Calculated properties

We ran HSE on InRu₄Nb₃ (space group R3̄m, #166) ((0001) plane strained biaxially by -1.5%) and found that its calculated VBM–CBM gap is 0.00 eV.
We ran GFN1-xTB (tight binding) on Al₃P₂As (space group I4̄m2, #119) and found that its K0 is 69 GPa.
When CuVO(SeO3)2 (space group P21/c) is calculated with r2SCAN+rVV10, the bulk modulus divided by modulus of rigidity is 1.61, the P-wave velocity VP is 4.12 km/s, the sound velocity vT (shear mode) is 2.41 km/s, the Debye-averaged speed of sound is 2.67 km/s, the θD is 338 K and the glass limit of κ_lat is 0.90 W m-1 K-1.
When CaLaPd2As2 (space group P-3m1) is calculated with PET-OMat-S (machine-learned potential), the lowest zone-center optical phonon frequency (negative if imaginary) is 64.64 cm-1.
We ran GFN1-xTB (tight binding) on Ge3Sn8C (space group P3m1) (+3% biaxial strain in the (0001) plane) (remark: doubtful: it relaxed to a cell whose proportions differ from the given one's by over 8%) and found that its strain energy per atom is 13.72 meV atom⁻¹ and its mean in-plane stress (negative in compression) is 2.526 GPa.
We ran r2SCAN+rVV10 on the (001) surface of BaPd2Bi2 (space group P21/m) (ending in half a plane of Ba over Bi and, on the other side, ending in half a plane of Ba over Pd) and found that its γ_avg is 1.01 J/m2 and its mean direction-averaged surface stress (tensile positive) is -0.2 N/m.
We ran r2SCAN+rVV10 on BaSrRhP (space group Amm2) and found that its DOS at the Fermi level is 0.13 per eV per atom.
When CH₃N₅ (space group P2₁2₁2₁, #19) is calculated with r2SCAN+rVV10 shifted to the HSE06 gap, the refractive index along the a axis at 589 nm is 1.56, the refractive index for 589 nm light polarised parallel to the b-axis is 1.86 and the refractive index n in the crystallographic c direction at λ = 589 nm is 1.85.
When Bi₂PdTi₆ (space group P6̄2m, #189) is calculated with r²SCAN, the magnetic moment per atom is 0.00 Bohr magnetons per atom.
When ZnSc₂N (space group P6₃/mmc, #194) is calculated with r2SCAN, harmonic, the minimum optical phonon frequency at q = 0 (r2SCAN, imaginary given as negative) is 49 cm-1, the r2SCAN frequency of the highest-lying Γ phonon before the LO-TO correction is 455 cm-1, the DFT (r2SCAN) frequency of the lowest-lying period-doubling lattice mode (imaginary taken as negative) is 34 cm-1, the r2SCAN imaginary soft-mode frequency (most negative value, 0 if none) is -18 cm-1 and the maximum phonon wavenumber at the r2SCAN level is 514 cm-1.
We ran r²SCAN on Pd₂LaSrP₂ (space group P6₃/mmc, #194) and found that its elastic tensor component C11 is 175 GPa, its elastic tensor component C12 is 91.8 GPa, its elastic tensor component C13 is 44.4 GPa, its elastic tensor component C33 is 133 GPa and its elastic tensor component C44 is 35.9 GPa.
When FeSbTe (space group Pmn2₁, #31) is calculated with HSE, the calculated VBM–CBM gap is 0.00 eV.
We ran PET-OMat-S (machine-learned potential) on ordered PbS₀.₂₅Te₀.₇₅ (space group R3̄m, #166) (R3m ordering, 25% unlike pairs) and found that its enthalpy of formation is -0.43 eV atom⁻¹.
When Al₇Ga₄Ca₃ (space group C2/m, #12) is calculated with r²SCAN, the 400–700 nm absorption cross section per volume of a sphere in water in the small-particle limit is 9.6 μm²/μm³ and the 700–1350 nm absorption cross section per volume of a sphere in water in the small-particle limit is 3.8 μm²/μm³.
We ran r²SCAN on AuPdCa₂As₂ (space group P6̄m2, #187) and found that its DOS at EF with SOC is 0.22 per eV per atom.
When F vacancy in BaCuSeF (space group P4/nmm) is calculated with r2SCAN with HSE06 band edges, the ZPL for capture of a valence-band hole (initial charge state 0) is 1.67 eV, the dFC (hole capture, initial charge state 0) is 0.53 eV, the ⟨ħω⟩ (h⁺ capture, initial q = 0) is 20 meV, the Huang–Rhys factor (lower bound) for hole capture in the 0 charge state is 26.8, the classical barrier for nonradiative hole capture in charge state 0 is 0.60 eV and the emission peak energy for radiative hole capture in charge state 0 is 1.14 eV.